Computed values

compound; symmetry; functional; remark; result
orthorhombic AuCa2P; Amm2, #38; r2SCAN; -; states at Fermi level with spin-orbit coupling 0.13 per eV per atom
orthorhombic ordered Mg0.25Zn0.75O; Pmmm, #47; PBEsol; -; "lowest optical phonon at the zone centre (negative if imaginary) 130.9 cm⁻¹; mean lattice thermal conductivity at 300 K 10.18 W/(m K); mean lattice thermal conductivity at 300 K with a single isotope of each element 10.29 W/(m K)"
BaSrY4O8; Pmc21; r2SCAN; signs depend on the cell's orientation; "Pockels coefficient (r33) 0.59 pm/V; Pockels coefficient (r23) -0.33 pm/V; Pockels coefficient (r13) 0.11 pm/V; Pockels coefficient (r51) 0.07 pm/V; Pockels coefficient (r42) -0.02 pm/V"
interface of InP with In0.6875Ga0.3125As0.6875P0.3125 on a (001) InP substrate; -; HSE06+SOC; -; "electron barrier from the first layer into the second -0.263 eV; hole barrier from the first layer into the second -0.329 eV; theoretical first layer's gap 1.384 eV; theoretical second layer's gap 0.792 eV"